According to Boltzmann equation in r2SCAN, with Mg's mass set to 118.7, MgSn(BO3)2 (space group R-3) (temperature: 300, grain: 20, mass of: Mg, mass: 118.7) has a wave-like tunneling fraction of the lattice thermal conductivity at 300 K from the Boltzmann transport equation in r2SCAN with the mass of one element altered of 1.46 %, a r2SCAN BTE 4ph share of heat-carrying phonon scattering at T = 300 K with mass substitution on one element of 5.4 %, a phonon mean free path at 50% cumulative lattice thermal conductivity at 300 K (BTE, r2SCAN, one element's mass changed) of 63.8 nm, an a-axis lattice thermal conductivity κ_lat at 300 K with mass substitution on one element (r2SCAN, phonon BTE) of 14.02 W/m-K, a phonon thermal conductivity along the b axis at T = 300 K from r²SCAN Boltzmann transport calculations with the mass of one atomic species modified of 14.02 W/m-K and a lattice thermal conductivity along the c axis at 300 K (BTE, r2SCAN, one element's mass modified) of 11.34 W/m-K. According to DFT (r2SCAN), HfPt5Ge (space group P4/mmm) has a heat of formation of -0.90 eV/atom. At the PET-OMat-S (machine-learned potential) level, Hf3AuN (space group Pm-3m) (-1% biaxial strain in the (110) plane) shows a volume of 16.9 Å^3/atom. According to PET-OMat-S (machine-learned potential), Hg3Zn2S5 (space group Cm) (remark: without LO-TO splitting) has a highest optical phonon frequency at Γ of 296 cm-1. At the r2SCAN+rVV10 level, C14H18N4O3 (space group P-1) shows a me* of 4.90 m_e. According to vdW-DF-cx, the (0 1 0) VPd5 surface (space group Cmmm) (22.8 Å film) has a net magnetic moment μ of 0.13 μ_B/atom. At the r2SCAN+rVV10 level, La2Te (space group I4/mmm) shows a width of the hyperbolic energy window of 0.00 eV, a CIELAB chroma C*ab of 19, a L* colour parameter of 79, a CIELAB a* of -3, a b* color value (+ yellow, − blue) of 18.9 and a minimum plasma energy over polarizations of 2.14 eV. According to DFT (r2SCAN), Ti4GeSiC2 (space group P-6m2) has a mean atoms-in-molecules (AIM) basin volume for Ti of 9.2 Å3, a mean atoms-in-molecules (AIM) basin volume for Ge of 21.4 Å3, a mean atoms-in-molecules (AIM) basin volume for Si of 20.8 Å3 and a mean atoms-in-molecules (AIM) basin volume for C of 12.9 Å3. According to r2SCAN+rVV10, Mn2CrSe6 (space group C2/m) has a product of resistivity and electron mean free path along the least favourable axis of 89.4 ×10⁻¹⁶ Ω m² and a transport spin polarization Pt of 27 %. At the DFT (r2SCAN) level, CaLaCuZn (space group F-43m) shows a D(EF) of 0.64 per eV per atom. At the hybrid DFT (HSE06) level, the (1 0 2) ordered Hg0.25Cd0.75Te surface (space group I-42m) (terminated by HgCd3Te4 over HgCd3Te4, from the bulk band edges) shows a surface electron affinity (EA) of 4.46 eV. At the r2SCAN shifted to the HSE06 gap level, Ca2AgGaF8 (space group Cmmm) shows a refractive index at 589 nm for light polarized along a of 1.47, a refractive index for 589 nm light polarised parallel to the b-axis of 1.48 and a refractive index along the c axis at 589 nm of 1.49. According to DFT (r2SCAN), SrPtF6 (space group R-3m) (remark: has imaginary modes) has an ion-clamped dielectric constant of 2.71, an index of refraction (n) of 1.65, a Δn of 0.104, a normal-incidence reflectance below the band gap of 0.060, an electronic dipole polarizability of 9.22 Å³ per formula unit and a highest polar LO phonon frequency of 623 cm-1. At the r2SCAN+rVV10 level, amorphous gallium-arsenic-selenium (30 at.% Ga, 21 at.% As and 49 at.% Se) (remark: a learned potential made the glass) shows a mean Born effective charge of arsenic of 0.43 e, a mean Born effective charge of gallium of 2.53 e and a mean Born effective charge of selenium of -1.73 e. According to r2SCAN+rVV10, RbPuSiS4 (space group P-1) has an unsigned on-site spin magnetic moment (Pu, w/ SOC) of 4.59 μ_B and a total spin mag. moment incl. SO coupling of 4.85 μB per formula unit. According to DFT (r2SCAN), SrRuO3 (space group P63mc) (remark: has imaginary modes; may be too low, without LO-TO splitting) has a phonon cutoff frequency of 715 cm-1.